{"formula": "Sc4TaN5", "sg": "Immm", "xc": "r2SCAN meta-GGA", "net moment [μB per atom]": 0.00}
{"formula": "NaPbMgInSe4", "sg": "Imma, orthorhombic", "xc": "r2SCAN meta-GGA", "net moment [μB per atom]": 0.00}
{"formula": "La2Ni15Rh2", "sg": "R-3m, rhombohedral", "xc": "r2SCAN meta-GGA", "net moment [μB per atom]": 0.50}
{"formula": "La2CoNi2", "sg": "Immm, orthorhombic", "xc": "r2SCAN meta-GGA", "net moment [μB per atom]": 0.00}
{"formula": "ZnSb3O8", "sg": "Immm, orthorhombic", "xc": "r2SCAN meta-GGA", "net moment [μB per atom]": 0.00}
{"formula": "TlTiSn2Cl8", "sg": "P-1, triclinic", "xc": "r²SCAN+U+rVV10", "net moment [μB per atom]": 0.08}
{"formula": "Y7Ni2S2", "sg": "Imm2", "xc": "r2SCAN meta-GGA", "net moment [μB per atom]": 0.13}
{"formula": "Fe2Te4O11", "sg": "P21/c, monoclinic", "xc": "r²SCAN+U", "net moment [μB per atom]": 0.00}